Computed values

## rhombohedral Cr<sub>3</sub>InMg<sub>2</sub>S<sub>8</sub> (R-3m, no. 166)
r2SCAN meta-GGA results
Neel temperature: 100 K
mean field temperature: 169 K
Curie Weiss temperature: 117 K
magnon bandwidth: 47 meV
fastest magnon speed: 4.1 km/s
slowest magnon speed: 3.4 km/s